DFT results

When D1a Ni4W is calculated with MACE-MPA-0 (machine-learned potential), the volume of the conventional unit cell is 117.7 Å³ and the number of atoms in the cell is 10.

We ran r2SCAN+rVV10 on C4Ti3W (R-3m) and found that its cell volume V (hexagonal axes, Z = 3) is 242.9 Å³.